Computed values

Compound  Space group  Functional  Result
Cs4PtPd  R-3m  PBEsol  unit cell volume (hexagonal axes) 782.1 Å³; number of formula units Z 3
Zr2TaNbGe2  Immm  PBEsol  unit cell volume 218.1 Å³; number of formula units Z 2